Calculated properties

[r²SCAN] barium tantalum tin oxide Ba₃TaSn₂O₉ (space group P2/m), V_O× (site 4 of 4), 30-atom supercell, referenced to the pure elements: defect formation energy = 3.09 eV
[r2SCAN+rVV10 shifted to the HSE06 gap] NH₄ScF₄ (space group Pnma): direct absorption edge (α = 1 μm⁻¹) = 9.29 eV, theoretical E_onset − Eg = 0.49 eV, direct absorption edge (α = 10 μm⁻¹) = 9.40 eV, coefficient of direct absorption for 589 nm light = 0.00 per μm, photovoltaic efficiency limit of a 0.5 μm film from direct optical transitions = 0.0 %
[HSE] lanthanum iron germanide LaFe₂Ge (space group P6₃/mmc) (remark: doubtful: the cell isn't fully relaxed): aggregate shear-wave velocity VS = 2.489 km/s, Debye temperature from elastic constants = 298.8 K
[r²SCAN] Sr₂CaPd intermetallic (space group Pnma): resistivity–mean free path product along the worst axis = 50.2 ×10⁻¹⁶ Ω m²